Calculated properties

Calculations on cubic AgHf$_4$S$_8$ in F$\bar{4}$3m with r2SCAN yield a hull distance of 47 meV atom⁻¹, an E$_{coh}$ per atom of 5.61 eV atom⁻¹, a N(E$_F$) of 0.29 per eV per atom, a bare electronic specific heat coefficient γ of 8.8 mJ/(mol K²), a theoretical density of 6.13 g/cm^3 and a DFT+SOC formation energy of -1.615 eV atom⁻¹.